Calculated properties

Rh2NiAgAl4 (Amm2), at 10 GPa / HSE06 / atomic volume 13 Å3/atom
GeI3Br4 (Amm2) / r2SCAN+rVV10 / interband part of Im ε(ω) at a photon energy of 0.5 eV 0.00 / interband part of Im ε(ω) at a photon energy of 0.75 eV 0.00 / interband part of Im ε(ω) at a photon energy of 1 eV 0.00 / interband part of Im ε(ω) at a photon energy of 1.25 eV 0.06 / interband part of Im ε(ω) at a photon energy of 1.5 eV 0.10 / interband part of Im ε(ω) at a photon energy of 2 eV 0.30
C7H2Br2FN (P21/c) / r2SCAN+rVV10 / heat of formation 0.0 eV atom⁻¹
rhombohedral Po3 Se4 (R-3m) / r2SCAN+rVV10 / plasma energy along the a direction 7.52 eV / ħω_p,b 7.52 eV / plasma frequency for light polarized along c 4.83 eV / ωp (maximum over directions) 7.52 eV
SrTeSe3 (Pnma) / r2SCAN+rVV10 / shear modulus μ 25.8 GPa / E-modulus 66.2 GPa / Poisson's ratio σ 0.28 / mass per unit volume 5.58 g/cm3 / bulk modulus under hydrostatic loading 50.3 GPa / elastic anisotropy (universal index) 0.60
tetragonal Mn2 S4 Zr1 (P4122) / r2SCAN / shear modulus μ 26.0 GPa / E-modulus 69.5 GPa / Poisson's ratio σ 0.33 / mass per unit volume 3.73 g/cm3 / bulk modulus under hydrostatic loading 70.0 GPa / elastic anisotropy (universal index) 0.59
TmPtAs (P63/mmc) / r2SCAN / atomic volume 19 Å3/atom
monolayer arsenene stacked on monolayer Sb2Te3 / r2SCAN+rVV10 with HSE06 band edges / barrier height for electrons going from the bottom layer to the top layer 0.936 eV
orthorhombic Ca1 Ga1 Ge1 La1 (Amm2) / r2SCAN / interband part of Im ε(ω) at a photon energy of 0.5 eV 19 / interband part of Im ε(ω) at a photon energy of 0.75 eV 18 / interband part of Im ε(ω) at a photon energy of 1 eV 17 / interband part of Im ε(ω) at a photon energy of 1.25 eV 18 / interband part of Im ε(ω) at a photon energy of 1.5 eV 16 / interband part of Im ε(ω) at a photon energy of 2 eV 14
hexagonal Ga2 P1 Ti6 (P-62m) / r2SCAN / heat of formation -0.7 eV atom⁻¹
hexagonal Br1 H1 I1 Y1 (P63mc), +1% [0001] uniaxial strain / r2SCAN+D3(BJ) / lowest zone-center optical phonon frequency (negative if imaginary) 14.98 cm⁻¹
hexagonal Mg3 Mn1 N3 (P63/mmc) / r2SCAN / abs(CQ) for Mn 23.6 MHz / highest pure quadrupole resonance frequency of manganese 7.09 MHz / principal EFG component Vzz at the N site 0.89 ×10²¹ V/m² / EFG asymmetry parameter η at the N site 0.16 / abs(CQ) for N 0.441 MHz / highest pure quadrupole resonance frequency of nitrogen 0.348 MHz
tetragonal Ta3 W2 Zr1 (P4/mmm), at the lattice parameters of Ta3NbW2 / PBEsol / calculated energy gap 0.0 eV
tetragonal Bi5 La4 Th1 (I4/m) / r2SCAN+rVV10 / bulk modulus K 59 GPa
CaZnGa (P63/mmc) / PET-OMAD-S (machine-learned potential) / heat of formation -0.4 eV atom⁻¹
orthorhombic Ag1 Pd1 Rh1 Zr1 (Pmmm) / PET-MAD-S 1.6 (machine-learned potential) / lowest zone-center optical phonon frequency (negative if imaginary) 108.1 cm⁻¹
AuCu3-type YIn3 (Pm-3m) / r2SCAN+rVV10 / net spin moment 0.0 μ_B/atom
monoclinic Cu1 Mg1 Mn3 O8 (C2/m) / r2SCAN+U / calculated energy gap 0.8 eV
rhombohedral C1 Cr2 Rh1 (R-3m) / r2SCAN / maximum spin moment within an atomic sphere 1.70 μ_B
cubic Ga1 N1 Y3 (Pm-3m), (100) surface / r2SCAN / E_surf 1.1 J m-2
hexagonal Hf3 N4 Y1 (P63/mmc) / r2SCAN / D(EF) with spin-orbit interaction 0.28 per eV per atom / cohesive energy per atom with spin-orbit coupling (SOC) 7.07 eV atom⁻¹
rhombohedral Ge4 Ni2 Pt1 (R-3m) / HSE06 / bulk modulus K 143 GPa
tetragonal ordered Y3In0.75Al0.25 (P4/mmm) / r2SCAN / number of electrons in occupied 3p states per Al atom 2.5 / centroid of the occupied Al 3p PDOS (EF = 0) -1.60 eV
InAs0.4375Sb0.5625–AlSb heterointerface on a (001) In0.25Al0.75Sb substrate / HSE06 + spin-orbit coupling (remark: a layer has next to no gap) / barrier height for electrons going from the first layer to the second layer 1.10 eV / barrier height for holes going from the first layer to the second layer 0.246 eV / calculated band gap of the first layer 0.0210 eV / calculated band gap of the second layer 1.37 eV